Simulation summary

Ti2FeRuAl4 (space group P-4m2) by vdW-DF2 => unit cell volume 117.0 Å³, number of atoms in the cell 8
TiRuPtAl (space group P4mm) by r2SCAN+D3(BJ) => unit cell volume (Z = 1) 56.89 Å³
Ni2AgGa (space group I4/mmm) by r2SCAN-L => unit cell volume (Z = 2) 104.3 Å³
Mg2AuCu (space group Fm-3m) by LDA => unit cell volume 249.8 Å³, number of atoms in the cell 16
RbLiZnBr4 (space group I-4) by r²SCAN => unit cell volume 512.4 Å³, number of formula units Z 2, volume per atom 36.60 Å³
Hf2Mo (space group C2/m) by r²SCAN => unit cell volume 118.8 Å³, number of formula units Z 2, volume per atom 19.81 Å³
Bi31TcAs16S32 (space group Pm) by r2SCAN+rVV10 => unit cell volume (80 atoms) 2042 Å³, volume per atom 25.53 Å³
skutterudite IrSb3 by vdW-DF3-opt2 => unit cell volume (Z = 8) 817.6 Å³
ScRh4Ga3 (space group R-3m) by vdW-DF3-opt1 => unit cell volume (hexagonal axes, 24 atoms) 338.0 Å³, volume per atom 14.08 Å³
ordered Sn0.5Si0.5O2 (space group Cmmm) by rigid-ion Morse (force field) => unit cell volume (12 atoms) 121.0 Å³
GaMo3Te3 (space group P63/m) by r2SCAN+rVV10 => unit cell volume (14 atoms) 336.8 Å³
ScSbO3 (space group R3m) by r2SCAN+rVV10 => unit cell volume (hexagonal axes) 218.4 Å³, number of atoms in the cell 15
KNi3TeO8 (space group R-3) by r2SCAN+U => unit cell volume (hexagonal axes) 572.9 Å³, number of atoms in the cell 39
double perovskite Cs2NaScBr6 by r2SCAN+rVV10 => unit cell volume 1323 Å³, number of atoms in the cell 40, volume per atom 33.07 Å³
Sc8Zr2ZnHg (space group I4/mmm) by HSE12s => unit cell volume 566.1 Å³, number of formula units Z 2, volume per atom 23.59 Å³
RhPdNi2Ge2 (space group P4mm) by GGA-PBEsol => unit cell volume 77.94 Å³, number of atoms in the cell 6
AlVO4 (space group F-43m) by r²SCAN => unit cell volume 502.5 Å³, number of formula units Z 4
berndtite (SnS2) (space group P-3m1) by PBE+D3(BJ) => unit cell volume 67.45 Å³, number of atoms in the cell 3
LaAlO3 (space group P3m1) by GGA-PBEsol => unit cell volume 65.34 Å³, number of atoms in the cell 5, volume per atom 13.07 Å³
3R-CuAlO2 by LDA => unit cell volume (hexagonal axes) 115.0 Å³, number of formula units Z 3
RbLiTe (space group P4/nmm) by r2SCAN+D3(BJ) => unit cell volume (6 atoms) 189.5 Å³
CaV4O10 (space group P-1) by r2SCAN+U => unit cell volume 401.7 Å³, number of formula units Z 2, volume per atom 13.39 Å³
RbBaInP2 (space group P-4m2) by LDA => unit cell volume 186.6 Å³, number of atoms in the cell 5
Mg2Ga2Se5 (space group P-3m1) by rev-vdW-DF2 => unit cell volume 213.3 Å³, number of atoms in the cell 9